r2SCAN predicts that Ga2SnTe4 (I-4) has a magnetic moment of 0.00 μB per formula unit.
HSE06 gives Sr(NO2)2 (P-1) a magnetic moment of 0.00 μB per formula unit.